At the r²SCAN level, monoclinic Sc6P2Te3S (C2/m) shows an ε_2 at 0.5 eV excluding the intraband (Drude) term of 35, an ε_2 at 0.75 eV excluding the intraband (Drude) term of 9.7, an ε_2 at 1 eV excluding the intraband (Drude) term of 4.1, an ε_2 at 1.25 eV excluding the intraband (Drude) term of 5.0, an ε_2 at 1.5 eV excluding the intraband (Drude) term of 7.3 and an ε_2 at 2 eV excluding the intraband (Drude) term of 10.
According to r²SCAN, Sc2Zn3Al3 (Pm) has an ε_2 at 0.5 eV excluding the intraband (Drude) term of 61, an ε_2 at 0.75 eV excluding the intraband (Drude) term of 36, an ε_2 at 1 eV excluding the intraband (Drude) term of 34, an ε_2 at 1.25 eV excluding the intraband (Drude) term of 32, an ε_2 at 1.5 eV excluding the intraband (Drude) term of 31 and an ε_2 at 2 eV excluding the intraband (Drude) term of 23.
According to r²SCAN, orthorhombic Pt3Sn2Sb (Cmcm) has an ε_2 at 0.5 eV excluding the intraband (Drude) term of 78, an ε_2 at 0.75 eV excluding the intraband (Drude) term of 35, an ε_2 at 1 eV excluding the intraband (Drude) term of 25, an ε_2 at 1.25 eV excluding the intraband (Drude) term of 24, an ε_2 at 1.5 eV excluding the intraband (Drude) term of 21 and an ε_2 at 2 eV excluding the intraband (Drude) term of 15.
At the r²SCAN level, BaCu8P4 (I4/m) shows an ε_2 at 0.5 eV excluding the intraband (Drude) term of 26, an ε_2 at 0.75 eV excluding the intraband (Drude) term of 9.2, an ε_2 at 1 eV excluding the intraband (Drude) term of 7.9, an ε_2 at 1.25 eV excluding the intraband (Drude) term of 12, an ε_2 at 1.5 eV excluding the intraband (Drude) term of 13 and an ε_2 at 2 eV excluding the intraband (Drude) term of 10.
At the r²SCAN level, rhombohedral magnesium metal (R-3m) shows an ε_2 at 0.5 eV excluding the intraband (Drude) term of 9.2, an ε_2 at 0.75 eV excluding the intraband (Drude) term of 131, an ε_2 at 1 eV excluding the intraband (Drude) term of 121, an ε_2 at 1.25 eV excluding the intraband (Drude) term of 37, an ε_2 at 1.5 eV excluding the intraband (Drude) term of 18 and an ε_2 at 2 eV excluding the intraband (Drude) term of 6.2.
According to r²SCAN, Zr5Ti (P-62m) has an ε_2 at 3 eV excluding the intraband (Drude) term of 16 and an ε_2 at 5 eV excluding the intraband (Drude) term of 8.1.
At the r²SCAN level, Ba2Sr2Pd (P4/mmm) shows an ε_2 at 3 eV excluding the intraband (Drude) term of 5.6 and an ε_2 at 5 eV excluding the intraband (Drude) term of 1.8.
According to r²SCAN, La3Ni2Ag2Si4 (Immm) has an ε_2 at 3 eV excluding the intraband (Drude) term of 10 and an ε_2 at 5 eV excluding the intraband (Drude) term of 7.8.
According to r²SCAN, hexagonal KBaHg6 (P-6m2) has an ε_2 at 0.5 eV excluding the intraband (Drude) term of 112, an ε_2 at 0.75 eV excluding the intraband (Drude) term of 37, an ε_2 at 1 eV excluding the intraband (Drude) term of 16, an ε_2 at 1.25 eV excluding the intraband (Drude) term of 7.5, an ε_2 at 1.5 eV excluding the intraband (Drude) term of 8.0 and an ε_2 at 2 eV excluding the intraband (Drude) term of 3.1.
At the r2SCAN+rVV10 level, orthorhombic La3SnSb2 (Immm) shows an ε_2 at 0.5 eV excluding the intraband (Drude) term of 15, an ε_2 at 0.75 eV excluding the intraband (Drude) term of 15, an ε_2 at 1 eV excluding the intraband (Drude) term of 14, an ε_2 at 1.25 eV excluding the intraband (Drude) term of 10, an ε_2 at 1.5 eV excluding the intraband (Drude) term of 9.6 and an ε_2 at 2 eV excluding the intraband (Drude) term of 8.7.
According to r²SCAN, ScZr2Ni9 (P4/mmm) has an ε_2 at 0.5 eV excluding the intraband (Drude) term of 4.0, an ε_2 at 0.75 eV excluding the intraband (Drude) term of 3.9, an ε_2 at 1 eV excluding the intraband (Drude) term of 11, an ε_2 at 1.25 eV excluding the intraband (Drude) term of 19, an ε_2 at 1.5 eV excluding the intraband (Drude) term of 43 and an ε_2 at 2 eV excluding the intraband (Drude) term of 46.
According to r²SCAN, tetragonal BaAgAuSn2 (I-4m2) has an ε_2 at 0.5 eV excluding the intraband (Drude) term of 28, an ε_2 at 0.75 eV excluding the intraband (Drude) term of 16, an ε_2 at 1 eV excluding the intraband (Drude) term of 12, an ε_2 at 1.25 eV excluding the intraband (Drude) term of 9.3, an ε_2 at 1.5 eV excluding the intraband (Drude) term of 10 and an ε_2 at 2 eV excluding the intraband (Drude) term of 14.
According to r²SCAN, triclinic Ag5Ga2Sn2 (P-1) has an ε_2 at 3 eV excluding the intraband (Drude) term of 11 and an ε_2 at 5 eV excluding the intraband (Drude) term of 3.5.
According to r²SCAN, orthorhombic LaNiZnGa2 (Imm2) has an ε_2 at 3 eV excluding the intraband (Drude) term of 12 and an ε_2 at 5 eV excluding the intraband (Drude) term of 8.3.
At the r²SCAN level, Mg2Ir5AlP2 (P4/mbm) shows an ε_2 at 3 eV excluding the intraband (Drude) term of 11 and an ε_2 at 5 eV excluding the intraband (Drude) term of 8.7.
According to r2SCAN+rVV10, orthorhombic copper ditelluride (Pnnm) has an ε_2 at 0.5 eV excluding the intraband (Drude) term of 22, an ε_2 at 0.75 eV excluding the intraband (Drude) term of 27, an ε_2 at 1 eV excluding the intraband (Drude) term of 15, an ε_2 at 1.25 eV excluding the intraband (Drude) term of 14, an ε_2 at 1.5 eV excluding the intraband (Drude) term of 19 and an ε_2 at 2 eV excluding the intraband (Drude) term of 18.
According to r²SCAN, Pt2Mo-type MoNi2 (Immm) has an ε_2 at 3 eV excluding the intraband (Drude) term of 27 and an ε_2 at 5 eV excluding the intraband (Drude) term of 8.9.
At the r²SCAN level, orthorhombic Sr2ZnSi3 (Fmmm) shows an ε_2 at 0.5 eV excluding the intraband (Drude) term of 15, an ε_2 at 0.75 eV excluding the intraband (Drude) term of 17, an ε_2 at 1 eV excluding the intraband (Drude) term of 15, an ε_2 at 1.25 eV excluding the intraband (Drude) term of 13, an ε_2 at 1.5 eV excluding the intraband (Drude) term of 7.9 and an ε_2 at 2 eV excluding the intraband (Drude) term of 4.5.
According to r2SCAN+U, trigonal Mn2AlO6 (P-31m) has an ε_2 at 0.5 eV excluding the intraband (Drude) term of 7.3, an ε_2 at 0.75 eV excluding the intraband (Drude) term of 9.8, an ε_2 at 1 eV excluding the intraband (Drude) term of 4.4, an ε_2 at 1.25 eV excluding the intraband (Drude) term of 5.5, an ε_2 at 1.5 eV excluding the intraband (Drude) term of 2.4 and an ε_2 at 2 eV excluding the intraband (Drude) term of 1.0.
At the r²SCAN level, monoclinic Rh2PdB2 (Cc) shows an ε_2 at 0.5 eV excluding the intraband (Drude) term of 80, an ε_2 at 0.75 eV excluding the intraband (Drude) term of 35, an ε_2 at 1 eV excluding the intraband (Drude) term of 25, an ε_2 at 1.25 eV excluding the intraband (Drude) term of 23, an ε_2 at 1.5 eV excluding the intraband (Drude) term of 22 and an ε_2 at 2 eV excluding the intraband (Drude) term of 14.
According to r²SCAN, orthorhombic NiPd2B (Pmma) has an ε_2 at 3 eV excluding the intraband (Drude) term of 12 and an ε_2 at 5 eV excluding the intraband (Drude) term of 5.3.
According to r²SCAN, SrAg6Au6 (Immm) has an ε_2 at 3 eV excluding the intraband (Drude) term of 5.1 and an ε_2 at 5 eV excluding the intraband (Drude) term of 4.7.
According to r²SCAN, rhombohedral ruthenium metal (R-3m) has an ε_2 at 3 eV excluding the intraband (Drude) term of 31 and an ε_2 at 5 eV excluding the intraband (Drude) term of 7.1.
At the r²SCAN level, MgTiPdIn (P4mm) shows an ε_2 at 0.5 eV excluding the intraband (Drude) term of 36, an ε_2 at 0.75 eV excluding the intraband (Drude) term of 38, an ε_2 at 1 eV excluding the intraband (Drude) term of 25, an ε_2 at 1.25 eV excluding the intraband (Drude) term of 26, an ε_2 at 1.5 eV excluding the intraband (Drude) term of 26 and an ε_2 at 2 eV excluding the intraband (Drude) term of 21.